Simulation summary

According to r2SCAN with HSE06 band edges, B vacancy in Li3BN2 (P21/c) (remark: further charges may be stable) has a unpaired electrons (charge +3) of 0.00, a unpaired electrons (charge +2) of 1, a unpaired electrons (charge +1) of 2, a unpaired electrons (charge 0) of 1, a unpaired electrons (charge -1) of 0.00 and a unpaired electrons (charge -3) of 0.00. At the PBE0 level, the Sr-Sn pair (SrHf–SnHf) in monoclinic HfO₂ (P2₁/c, No. 14) (remark: some electrons of Sn_Hf–Sr_Hf(-4) may be the host's own) shows a binding energy (positive if they attract) (Sn_Hf(-2) + Sr_Hf(-2) → Sn_Hf–Sr_Hf(-4)) of -0.60 eV.